Calculated properties

formula & space group & method & calculated VBM–CBM gap [eV] \\
\hline
tetragonal Ag12Au3In & #123 & r2SCAN & 0.00 \\
tetragonal ThSbSe & #129 & HSE06 & 0.00 \\